Simulation summary

## defect chalcopyrite CdGa2Se4 (I-4)
r²SCAN+D4 results
smallest energy separation to the next band among states near the valence band maximum: 0.00 eV
minimum eigenvalue of the hole effective-mass tensor: 0.91 mₑ
hole effective mass in the heaviest direction: 1.05 mₑ
VB1–VB2 splitting at the VBM: 0.00 eV
energy separation between the CBM and the opposite-spin conduction band edge: 0.00 eV
magnitude of the exchange splitting of the valence band edge: 0.00 eV

## AuLiI₄ (#14)
r²SCAN+D4 results
smallest energy separation to the next band among states near the valence band maximum: 0.00 eV
minimum eigenvalue of the hole effective-mass tensor: 1.26 mₑ
hole effective mass in the heaviest direction: 4.68 mₑ
VB1–VB2 splitting at the VBM: 0.13 eV
limited conduction-band density-of-states mass: 1.02 mₑ

## As5Te7I (Cm)
r²SCAN+D4 results
smallest energy separation to the next band among states near the valence band maximum: 0.30 eV
minimum eigenvalue of the hole effective-mass tensor: 0.19 mₑ
hole effective mass in the heaviest direction: 3.72 mₑ
VB1–VB2 splitting at the VBM: 0.45 eV
average effective mass of the heavier carrier: 0.49 mₑ

## Hg₂AsCl (#51)
r²SCAN+D4 results
smallest energy separation to the next band among states near the valence band maximum: 0.00 eV
minimum eigenvalue of the hole effective-mass tensor: 0.15 mₑ
hole effective mass in the heaviest direction: 6.00 mₑ
VB1–VB2 splitting at the VBM: 0.19 eV
average effective mass of the heavier carrier: 0.40 mₑ

## CrSbO4 (Cmmm)
r²SCAN+U results
smallest energy separation to the next band among states near the valence band maximum: 0.74 eV
minimum eigenvalue of the hole effective-mass tensor: 2.10 mₑ
hole effective mass in the heaviest direction: 5.02 mₑ
VB1–VB2 splitting at the VBM: 1.22 eV

## HgI₂ (mercuric iodide) (#164)
r²SCAN+D4 results
smallest energy separation to the next band among states near the valence band maximum: 0.00 eV
minimum eigenvalue of the hole effective-mass tensor: 0.65 mₑ
hole effective mass in the heaviest direction: 2.52 mₑ
VB1–VB2 splitting at the VBM: 0.00 eV
mean conduction-band effective mass parallel to the layers: 0.45 mₑ
experiment: HgI2 (phase not stated): hole mass = 1.025 m_e (in the basal plane, polaron mass, at 5 K or lower, cyclotron resonance)

## Tl2NiMnO6 (P21/c)
r²SCAN+U results
smallest energy separation to the next band among states near the valence band maximum: 0.00 eV
minimum eigenvalue of the hole effective-mass tensor: 0.90 mₑ
hole effective mass in the heaviest direction: 9.73 mₑ
VB1–VB2 splitting at the VBM: 0.18 eV
energy separation between the CBM and the opposite-spin conduction band edge: 0.05 eV
magnitude of the exchange splitting of the valence band edge: 0.50 eV